Computed values

DFT-r2SCAN run on triclinic Ba2P2TeO9 (space group P-1), evaluated at temperature T = 600 K finished: phonon frequency below which 50% of the heat is carried = 36 cm⁻¹, phonon frequency below which 90% of the heat is carried = 181 cm⁻¹
DFT-HSE06 run on tetragonal MgTaAu2 (space group P4/mmm) finished: density of electronic states g(E) within roughly 0.2 eV on either side of the Fermi level = 0.467 states/eV per atom, average Fermi velocity = 7.680 10⁵ m/s
DFT (LDA) run on tetragonal LaYV2O8 (space group I-4m2) finished: mixing energy relative to LaVO4 and YVO4 in the I41/amd structure = 18.69 meV atom⁻¹
DFT-r2SCAN run on orthorhombic V7Ga3H2 (space group Cmmm) finished: ε″ (interband, 3 eV) = 17, ε″ (interband, 5 eV) = 7.7